Computed values

## a-Al0.5Dy0.5O1.09N0.27/4H-SiC
r²SCAN with hybrid band edges results
remark: a learned potential made the glass; 4f levels left out
valence-band edge of 4H-SiC above that of Al0.5Dy0.5O1.09N0.27: 1.508 eV

## Ba3SrCu2As2O2 (Pm)
r2SCAN results
heat of formation: -1.59 eV atom⁻¹